Simulation summary

With HSE, we obtain for a (110) slab of Sr3Pd2Ge4 (approximately 8 Å thick, indexed in the unit cell of the ordered structure) (remark: doubtful: this k-mesh is coarse for a metal) a work function of 3.42 eV.
Calculations on CuGa5S8 (C2, no. 5) with r²SCAN yield a volume per atom of 20.7 A^3/atom.
With r2SCAN+rVV10, we obtain for LaSnBi (Cmcm, no. 63) an imaginary dielectric function ε2 (interband only) at 0.5 eV of 62, an imaginary dielectric function ε2 (interband only) at 0.75 eV of 31, an imaginary dielectric function ε2 (interband only) at 1 eV of 23, an imaginary dielectric function ε2 (interband only) at 1.25 eV of 19, an imaginary dielectric function ε2 (interband only) at 1.5 eV of 16 and an imaginary dielectric function ε2 (interband only) at 2 eV of 13.
With r²SCAN, we obtain for the (1 1 0) face of VW2B4 (Immm, no. 71) a surface energy of 2.43 J/m2.
Calculations on ZrHf3N4 (I4/mmm, no. 139) with GGA-PBEsol yield a softest optical mode frequency at q = 0 (negative if unstable) of 115.5 cm^-1, a phonon-limited basal-plane resistivity at room temperature of 11.14 uOhm cm, a c-axis resistivity due to electron-phonon scattering at room temperature of 13.20 uOhm cm, a total EPC strength λ of 0.703 and an electronic mean free path at room temperature of 6.071 nm.
With r2SCAN+rVV10, we obtain for Al2HfSe5 (P3m1, no. 156) a formation energy from the elements of -1.19 eV atom⁻¹.
With r²SCAN, we obtain for Fe2CoPt (P4/mmm, no. 123) a formation energy from the elements of -0.22 eV atom⁻¹.
Calculations on In incorporated on the Cd sublattice (InCd) in Cu2CdSiTe2S2 (Fmm2, no. 42) with r2SCAN with HSE06 band edges yield an ε(1+/0) − Ev of 0.75 eV, an Ec − ε(1+/0) of 0.42 eV, an ε(0/1-) − Ev of 0.87 eV and an Ec − ε(0/1-) of 0.30 eV.
With r²SCAN, we obtain for HfPd5 (Cmmm, no. 65) a volume per atom of 15.6 A^3/atom.
With r²SCAN, we obtain for PtGe (P63/mmc) an elastic stiffness C11 of 210 GPa, an elastic stiffness C12 of 152 GPa, an elastic stiffness C13 of 109 GPa, an elastic stiffness C33 of 363 GPa and an elastic stiffness C44 of 57.5 GPa.
Calculations on Ta2NbCr (P4/mmm) with r²SCAN yield an imaginary dielectric function ε2 (interband only) at 3 eV of 20 and an imaginary dielectric function ε2 (interband only) at 5 eV of 16.
Calculations on Ca2Ir2Al3 (C2/m, no. 12) with r²SCAN yield a density of states at the Fermi level of 0.46 per eV per atom.
Calculations on orthorhombic calcium hafnium oxide with an estimate of Ce³⁺'s light (r2SCAN+U ΔSCF and a learned potential's force constants) yield an estimated Stokes shift of the Ce³⁺ emission of 0.55 eV and an estimated spectral width of each of the two luminescence bands of trivalent cerium at room temperature of 297 meV.
Calculations on the (0 1 0) face of SrHOBr (C2/m, no. 12) (t_film = 6.4 Å) with r2SCAN+D3(BJ) yield a surface ionization energy of 5.89 eV.
Calculations on Na3Lu(CO3)3 (Ama2, no. 40) with r²SCAN yield a nearest-neighbour C–O distance of 1.27 Å, a nearest-neighbour Na–O distance of 2.27 Å and a nearest-neighbour Lu–O distance of 2.33 Å.
Calculations on amorphous Al58B42 oxynitride with 30% N with r2SCAN+rVV10 (remark: a learned potential made the glass) yield a mass density of 2.792 g/cm3, a Young's modulus E of 150.238 GPa, a mean cationic coordination number ⟨CN⟩ of 3.907, a bond length (mean) of 1.705 Å and a formation energy of -2.343 eV atom⁻¹.